Simulation summary

Compound, Space group, Functional, "Unit cell volume (hexagonal axes, 42 atoms) [Å³]", Volume per atom [Å³]
Mg2In4Se3S5, R3m, r²SCAN+rVV10, 987.8, 23.52